Simulation summary

## O6 Pt1 Ra2 Sc1 (Fm-3m, #225)
DFT (r2SCAN) results
computed band gap of the insulating spin channel: 2.36 eV

## La1 Np4 O12 (C2/m, #12)
DFT (r2SCAN) results
computed band gap of the insulating spin channel: 2.71 eV